Calculated properties

CuW8 [I4/mmm] was studied in r2SCAN meta-GGA, where its cell volume V (Z = 2) equals 281.0 Å³ and its volume per atom equals 15.61 Å³.

Within DFT (PBEsol), Al2Fe9Ga [Immm, #71] is found to have a cell volume V (Z = 2) of 272.5 Å³ and a volume per atom of 11.35 Å³.

Within r2SCAN+rVV10, C2H5FeN2O2S [P21/c, #14] is found to have a cell volume V (Z = 4) of 579.8 Å³.

Within MACE-MPA-0 (machine-learned potential), MoCo2CuAl4 [R-3m] is found to have a cell volume V (hexagonal axes, Z = 3) of 306.3 Å³.

Within DFT (PBEsol), CuMgSc [P-62m, #189] is found to have a cell volume V of 163.8 Å³ and a number of formula units Z of 3.

Bi2InO6Sc [R-3, #148] was studied in DFT (PBEsol), where its cell volume V (hexagonal axes) equals 428.4 Å³, its number of atoms in the cell equals 30 and its volume per atom equals 14.28 Å³.

Within Vashishta (force field), orthorhombic tridymite (O2Si) [C2221, #20] is found to have a cell volume V (Z = 8) of 344.8 Å³ and a volume per atom of 14.37 Å³.

Within r2SCAN+rVV10, K2NdYS4 [P2/m] is found to have a cell volume V (Z = 1) of 211.9 Å³.

Li [Im-3m, #229] was studied in PET-OMat-S (machine-learned potential), where its cell volume V (2 atoms) equals 40.31 Å³ and its volume per atom equals 20.15 Å³.

Fe2MnNi9 [P4/mmm, #123] was studied in MACE-MPA-0 (machine-learned potential), where its cell volume V equals 135.1 Å³, its number of formula units Z equals 1 and its volume per atom equals 11.26 Å³.

CoFe [Cmme, #67] was studied in EAM (force field), where its cell volume V (8 atoms) equals 90.98 Å³.

Pd5HgS [P4/mmm] was studied in r2SCAN meta-GGA, where its cell volume V equals 111.0 Å³ and its number of formula units Z equals 1.

Within r2SCAN+rVV10, GeIn2Se4 [C2/m, #12] is found to have a cell volume V (14 atoms) of 348.5 Å³ and a volume per atom of 24.89 Å³.

Within r2SCAN+rVV10, tetragonal SeTl is found to have a cell volume V of 452.3 Å³ and a number of atoms in the cell of 16.

Within HSE03+SOC, Ti6NbMoC4 [R3m] is found to have a cell volume V (hexagonal axes) of 465.9 Å³, a number of formula units Z of 3 and a volume per atom of 12.94 Å³.

Within r2SCAN+rVV10, ordered Ge0.5Si0.5F3 [C2/c, #15] is found to have a cell volume V (32 atoms) of 371.2 Å³ and a volume per atom of 11.60 Å³.

CaO9Sb2Sr3 [P-3m1, #164] was studied in r2SCANh, where its cell volume V equals 205.1 Å³ and its number of formula units Z equals 1.

Within r2SCAN meta-GGA, Ag16Ge8Hg7O32Rh [P1, #1] is found to have a cell volume V of 938.2 Å³ and a number of atoms in the cell of 64.

Within MACE-MPA-0 (machine-learned potential), CsK2 [P63/mmc, #194] is found to have a cell volume V (Z = 4) of 1042 Å³.

Al6La [Cmmm, #65] was studied in DFT (PBEsol), where its cell volume V equals 274.5 Å³, its number of atoms in the cell equals 14 and its volume per atom equals 19.61 Å³.

Within r2SCAN+rVV10, BeHgTe3Zn [Pmn21, #31] is found to have a cell volume V (12 atoms) of 335.5 Å³.

Mg2NiO6Rh [R3, #146] was studied in r2SCAN+U, where its cell volume V (hexagonal axes) equals 300.9 Å³ and its number of formula units Z equals 3.

Within PET-OMAD-S+D3(BJ) (machine-learned potential), 2H-SSeW [P63mc, #186] is found to have a cell volume V of 105.7 Å³, a number of formula units Z of 2 and a volume per atom of 17.62 Å³.

Within WC, GaAl2BAs4 [Amm2] is found to have a cell volume V (Z = 2) of 327.0 Å³.

N3Sc2Y [P21/m, #11] was studied in DFT (PBEsol), where its cell volume V equals 146.5 Å³ and its number of atoms in the cell equals 12.

Ba3Ga4O9 [P-1, #2] was studied in r2SCAN meta-GGA, where its cell volume V equals 536.0 Å³ and its number of formula units Z equals 2.

FeHfF6 [P-1] was studied in r2SCAN+U, where its cell volume V (Z = 1) equals 121.8 Å³ and its volume per atom equals 15.22 Å³.

Cs2RbKI4 [Cmmm] was studied in r2SCAN+D4, where its cell volume V (16 atoms) equals 849.6 Å³.

tavorite-type FeHO5S [C2/c, #15] was studied in r2SCAN+rVV10, where its cell volume V (32 atoms) equals 343.0 Å³ and its volume per atom equals 10.72 Å³.

AgSb5Sn4 [I4/mmm, #139] was studied in r2SCAN meta-GGA, where its cell volume V (Z = 2) equals 556.9 Å³.

Al2PtRh [P4/mmm, #123] was studied in r2SCAN meta-GGA, where its cell volume V equals 55.22 Å³ and its number of formula units Z equals 1.

In3Ga3Sb5P [Cm] was studied in DFT (PBEsol), where its cell volume V equals 715.3 Å³ and its number of atoms in the cell equals 24.